Computed values

Q: What does r2SCAN meta-GGA give for Ce₂Ir₁₂Ge₇ in #174?
A: The volume of the unit cell (Z = 1) is 337.9 Å³.

Q: What does GGA-PBEsol give for Ti2CN in R-3m?
A: The volume of the conventional unit cell (hexagonal axes) is 115.0 Å³ and the number of atoms in the cell is 12.

Q: What does SevenNet-l3i5 (machine-learned potential) give for Cu₂HgTiS₄ in #121?
A: The unit cell volume is 330.0 Å³ and the number of atoms in the cell is 16.

Q: What does r2SCAN+rVV10 give for Cs₂Te₅ in #63?
A: The unit-cell volume (Z = 4) is 1168 Å³.

Task: estimate the GGA-PBE result for BaSrHf2O6 in I-42m.
Answer: volume of the unit cell 287.8 Å³ and number of atoms in the cell 20

Task: estimate the HISS result for Ag₇Cu in #65.
Answer: cell volume (16 atoms) 272.9 Å³

Task: estimate the r2SCAN meta-GGA result for Fe₂Ni₂Ir in #194.
Answer: volume of the unit cell (Z = 2) 121.9 Å³

Q: What does GGA-PBEsol give for ScGaO3 in P63/mmc?
A: The cell volume is 115.1 Å³ and the number of atoms in the cell is 10.